formula & symmetry & case & method & result & experiment \\
\hline
Mg$_4$HfTa$_3$N$_8$ & R$\bar{3}$m & - & r2SCAN meta-GGA & E above hull 84 meV atom⁻¹; cohesion energy 6.07 eV per atom; density of states at the Fermi level 0.21 per eV per atom; Sommerfeld parameter γ from the bare DOS at E$_F$ 8.2 mJ/(mol K²); density 9.15 g/cm^3; heat of formation with spin-orbit effects included -1.355 eV per atom & - \\
Sc$_2$FeC$_2$ & Pnma & - & r2SCAN meta-GGA & E above hull 70 meV atom⁻¹; cohesion energy 6.00 eV per atom; density of states at the Fermi level 0.35 per eV per atom; Sommerfeld parameter γ from the bare DOS at E$_F$ 4.10 mJ/(mol K²); density 4.37 g/cm^3 & - \\
FePt6Cu2 & P42/mnm & - & r2SCAN meta-GGA & E above hull 12 meV atom⁻¹; cohesion energy 5.39 eV per atom; density of states at the Fermi level 0.52 per eV per atom; Sommerfeld parameter γ from the bare DOS at E$_F$ 10.98 mJ/(mol K²); density 17.57 g/cm^3; heat of formation with spin-orbit effects included -0.198 eV per atom & - \\
LiPu$_4$Tl$_5$ & P4/mmm & - & r2SCAN meta-GGA & E above hull 1 meV atom⁻¹; cohesion energy 2.77 eV per atom; density of states at the Fermi level 1.09 per eV per atom; Sommerfeld parameter γ from the bare DOS at E$_F$ 25.8 mJ/(mol K²); density 12.83 g/cm^3; heat of formation with spin-orbit effects included -0.294 eV per atom & - \\
nitrate of potash-III (KNO3) & - & - & r2SCAN meta-GGA & C$_V$ at 50 K 33.5 J/(mol K); C$_V$ at 100 K 59.0 J/(mol K); C$_V$ at 200 K 74.0 J/(mol K); C$_V$ at 298 K 84.0 J/(mol K); C$_V$ at 600 K 105.0 J/(mol K); C$_V$ at 1000 K 116.0 J/(mol K) & KNO3 (Pnma): heat capacity 96.3 J/(mol K) (298 K) \\
weberite calcium pyroantimonate (Ca2Sb2O7) & - & - & r2SCAN, quasi-harmonic to first order, at constant pressure, with the electrons' part, if any & r2SCAN isobaric heat capacity at 300 K 211 J/(mol K) & - \\
Hf$_3$V$_2$S$_{10}$ & C2/m & nanosheet, 2-layer-thick film & PBEsol+DMFT & Sommerfeld parameter γ 57.05 mJ/(mol K²) & - \\
cubic spinel zinc gallium oxide (ZnGa2O4) & - & - & r2SCAN meta-GGA & volume V at T = 300 K 10.43 Å³ per atom; density ρ at T = 300 K 6.12 g/cm^3; bulk modulus K$_0$ in the static approximation 198 GPa; bulk modulus B at 0 K 192 GPa; bulk modulus B at 300 K 190 GPa; isobaric heat capacity at 300 K 133.0 J/(mol K) & density 6.17 g/cm³ (spinel, single crystal), bulk modulus 233 GPa (spinel) \\